Computed values

Crystal, Symmetry, Functional, Result
Sn, Pm-3m, r2SCAN, volume of the unit cell 28.56 Å³; number of atoms in the cell 1
trigonal SnGeSSe3, #156, r²SCAN+D3(BJ), unit-cell volume 142.6 Å³; number of formula units Z 1; volume per atom 23.77 Å³
tetragonal SrNi2V2O8, #110, r²SCAN+U, cell volume V 1237 Å³; number of formula units Z 8
tetragonal SrPd2P2, #139, r2SCAN, volume of the conventional unit cell (Z = 2) 177.6 Å³
tetragonal Zr4AlAs, #97, r2SCAN, unit-cell volume (12 atoms) 242.9 Å³
triclinic K2Os2O9, #2, r2SCAN, unit cell volume (26 atoms) 407.2 Å³
orthorhombic BaPrCuTe3, #63, PBE, volume of the unit cell 801.6 Å³; number of atoms in the cell 24; volume per atom 33.40 Å³
tetragonal GdVO4, #141, r²SCAN0, cell volume (Z = 4) 326.2 Å³
HfPd5, P2/m, HSE06, unit cell volume 93.57 Å³; number of formula units Z 1; volume per atom 15.60 Å³
Nb5Zn, P4/mmm, MACE-MPA-0 (machine-learned potential), unit-cell volume 105.7 Å³; number of formula units Z 1
monoclinic LaLuAl2O6, #6, SevenNet-0+D3(BJ) (machine-learned potential), cell volume (Z = 1) 120.6 Å³; volume per atom 12.06 Å³
monoclinic Pb5HgO6, #12, PBEsol, volume of the conventional unit cell (Z = 2) 412.1 Å³